First-principles data

At the r2SCAN shifted to the HSE06 gap level, K₃LiPb₃O₈ (R3̄m, No. 166) shows a calculated absorption edge offset above Eg of 0.62 eV, a direct absorption onset at α = 10 μm⁻¹ of 3.55 eV, a direct absorption coefficient at 589 nm of 0.00 per μm and a theoretical maximum power conversion efficiency of a 0.5 μm thick solar cell from direct absorption of 4.9 %.